Simulation summary

With DFT (r2SCAN), we obtain for In4 Mo2 Sc1 (I4/mmm) a cell volume V (14 atoms) of 281.1 Å³. With MACE-MPA-0 (machine-learned potential), we obtain for Al1 Cu1 Hg2 Se4 (I-42m) a cell volume V (Z = 2) of 422.7 Å³. With PET-OMat-S (machine-learned potential), we obtain for Al1 Ga4 In1 N6 (P3m1) a cell volume V of 146.9 Å³ and a number of atoms in the cell of 12. With DFT (PBEsol), we obtain for Ga4 S4 Se1 Te1 (Imm2) a cell volume V (20 atoms) of 496.7 Å³. With HISS+SOC, we obtain for Al2 Hf1 Si1 (I4/mmm) a cell volume V of 129.1 Å³ and a number of atoms in the cell of 8. Calculations on O5 Ta2 (Pmmn) with PET-OMat-S (machine-learned potential) yield a cell volume V (Z = 2) of 198.0 Å³ and a volume per atom of 14.14 Å³. Calculations on In2Ga2AlAs5 (I-4m2) with PET-OMat-S (machine-learned potential) yield a cell volume V (20 atoms) of 519.5 Å³ and a volume per atom of 25.97 Å³. Calculations on Ca1 Ge1 La2 O6 (R-3) with r²SCAN+rVV10 yield a cell volume V (hexagonal axes, Z = 3) of 389.4 Å³. Calculations on SnPbSi3Ge5 (P1) with PET-OMat-S (machine-learned potential) yield a cell volume V (10 atoms) of 252.0 Å³ and a volume per atom of 25.20 Å³. Calculations on CaAuCuGe2 (I-4m2) with r²SCAN+rVV10 yield a cell volume V of 186.0 Å³ and a number of atoms in the cell of 10. With r²SCAN+U, we obtain for Ba8 Cr7 F40 Sc1 (P1) a cell volume V (56 atoms) of 788.5 Å³. Calculations on As6 P6 Ru4 Y1 (R-3) with DFT (PBEsol) yield a cell volume V (hexagonal axes) of 840.6 Å³, a number of atoms in the cell of 51 and a volume per atom of 16.48 Å³. With PBE+D3(BJ), we obtain for wurtzite MgO (P63mc) a cell volume V (Z = 2) of 47.43 Å³. With DFT (r2SCAN), we obtain for Au2 Ge2 Sc1 Y1 (P3m1) a cell volume V of 118.6 Å³ and a number of atoms in the cell of 6. Calculations on beta-AgI (P63mc) with r²SCAN+rVV10 yield a cell volume V of 138.4 Å³ and a number of atoms in the cell of 4. With DFT (PBE), we obtain for Fe1 Nd1 Sn4 (I4/mcm) a cell volume V of 598.6 Å³ and a number of formula units Z of 4. Calculations on Hf1 O4 Ti1 (P2_1) with SevenNet-l3i5 (machine-learned potential) yield a cell volume V (12 atoms) of 129.6 Å³. Calculations on K4IClBr2 (I-4) with DFT (PBEsol) yield a cell volume V (16 atoms) of 790.6 Å³. With r²SCANh, we obtain for Bi1 Ge16 O48 Rh1 Sn6 (P1) a cell volume V of 945.4 Å³ and a number of formula units Z of 1. With rVV10, we obtain for Sn2ZrS4Te2 (P3m1) a cell volume V (Z = 1) of 237.2 Å³. Calculations on F1 S1 Sc1 (P4/nmm) with PET-OMAD-S+D3(BJ) (machine-learned potential) yield a cell volume V (Z = 2) of 78.06 Å³. With r²SCAN+rVV10, we obtain for Bi1 Cl4 La3 O4 (Amm2) a cell volume V of 460.3 Å³ and a number of atoms in the cell of 24. With r²SCAN+U, we obtain for Al2 Fe3 Li5 O10 (Pm) a cell volume V of 210.6 Å³ and a number of atoms in the cell of 20. Calculations on SnGe2O6 (C222) with DFT-LDA yield a cell volume V of 322.7 Å³, a number of atoms in the cell of 18 and a volume per atom of 17.93 Å³. Calculations on chalcopyrite CdSnAs2 (I-42d) with r²SCAN0 yield a cell volume V of 445.1 Å³ and a number of atoms in the cell of 16. Calculations on InAl2GaAs3Sb (Cm) with MACE-MPA-0 (machine-learned potential) yield a cell volume V (16 atoms) of 422.6 Å³. With DFT (PBEsol), we obtain for As2 Ga1 P1 Sb2 (Imm2) a cell volume V of 320.0 Å³ and a number of formula units Z of 2. Calculations on Si4 Ti3 W1 (Pmmm) with DFT (PBEsol) yield a cell volume V (8 atoms) of 113.5 Å³. With DFT (PBEsol), we obtain for C5 Hf1 Nb4 (R-3m) a cell volume V (hexagonal axes) of 336.6 Å³, a number of formula units Z of 3 and a volume per atom of 11.22 Å³. Calculations on Fe2O3 (Pna21) with r²SCAN+U yield a cell volume V (40 atoms) of 427.2 Å³ and a volume per atom of 10.68 Å³. Calculations on Pt1 Te2 (P-3m1) with r²SCAN+rVV10 yield a cell volume V (3 atoms) of 74.97 Å³. Calculations on B2 Ga2 N3 P1 (R3m) with r²SCAN+rVV10 yield a cell volume V (hexagonal axes, 24 atoms) of 246.0 Å³.